Calculated properties

With PBEsol, we obtain for LaLiOS (No. 129) a unit cell volume (Z = 2) of 136.5 Å³.